At the r2SCAN+rVV10 level, AlGaNAs [R3m] shows a conventional cell volume (hexagonal axes) of 200.5 Å³ and a number of formula units Z of 3.
According to rev-vdW-DF2, arsenic triiodide [P6_3] has a unit-cell volume (Z = 2) of 311.1 Å³ and a volume per atom of 38.89 Å³.